Calculated properties

## BaSr2MgTe4 (Cmmm, #65), P2/m order with 62% unlike pairs
DFT (r2SCAN) results
configurational energy relative to the ordered P2/m structure containing 46% unlike pairs: -40.23 meV/atom